Q: What does PBEsol+DMFT give for a (110)-oriented tetragonal Al3Co2Ti surface [P4/mmm] (4.0 Å film)?
A: The γel is 27.840 mJ/(mol K²).

Task: estimate the r²SCAN result for rhombohedral Al4Cu2NiLa [R-3m].
Answer: convex hull distance ΔE_hull 101 meV per atom, atomization energy per atom 4.27 eV atom⁻¹, Fermi-level density of states 0.36 per eV per atom, bare Sommerfeld coefficient 6.80 mJ/(mol K²) and ρ 5.36 g/cm^3

Task: estimate the r2SCAN+rVV10 result for monoclinic PtSbSe4 [C2/m].
Answer: convex hull distance ΔE_hull 47 meV per atom, atomization energy per atom 3.58 eV atom⁻¹, Fermi-level density of states 0.58 per eV per atom, bare Sommerfeld coefficient 8.16 mJ/(mol K²), ρ 7.30 g/cm^3 and formation energy with SOC -0.287 eV atom⁻¹

Q: What does r²SCAN give for rhombohedral AlPt4Sc2La [R-3m]?
A: The convex hull distance ΔE_hull is 53 meV per atom, the atomization energy per atom is 6.01 eV atom⁻¹, the Fermi-level density of states is 0.75 per eV per atom, the bare Sommerfeld coefficient is 14.08 mJ/(mol K²), the ρ is 11.13 g/cm^3 and the formation energy with SOC is -1.203 eV atom⁻¹.